First-principles data

Zn2V3O8 (P6_3mc)
functional: r²SCAN+U
EFG tensor eigenvalue V_zz for V: 7.20 ×10²¹ V/m²
asymmetry parameter of the electric field gradient at V: 0.92
magnitude of e²qQ/h at the V site: 9.06 MHz
highest nuclear quadrupole resonance frequency of vanadium: 1.77 MHz